Compound & Symmetry & Case & Method & Result \\
\hline
ZrCu2Zn20 & Fd-3m & - & r2SCAN & shear modulus 47.0 GPa; Young's modulus 123 GPa; Poisson ratio 0.31; density 7.73 g/cm³; hydrostatic bulk modulus 105 GPa; universal anisotropy index 0.32 \\
tetragonal ScWIr$_6$ & P4/mmm & - & r2SCAN & reflectance (450 nm) 64 %; reflectance (550 nm) 63 %; reflectance (633 nm) 59 %; reflectance (650 nm) 58 % \\
monoclinic BCMn2Y & #8 & - & r2SCAN & states at the Fermi level 0.28 per eV per atom \\
tetragonal LaGdV$_2$O$_8$ & I$\bar{4}$m2 & - & r2SCAN & calculated band gap 3.37 eV \\
Rb2Cu2PaSe4 & C2/m & - & HSE06 & calculated least direct gap 1.68 eV \\
Sr3Sc4O9 & R-3 & - & HSE06 & formation energy -3.38 eV per atom \\
BeCuGaSe3 & Cc & +1% biaxial strain in the (001) plane & PBE0 & calculated band gap 2.68 eV \\
triclinic C$_{10}$H$_8$I$_3$N$_2$Sb & P$\bar{1}$ & - & r2SCAN+rVV10 & shear modulus 7.2 GPa; Young's modulus 18.6 GPa; Poisson ratio 0.30; density 3.03 g/cm³; hydrostatic bulk modulus 11.9 GPa; universal anisotropy index 11 \\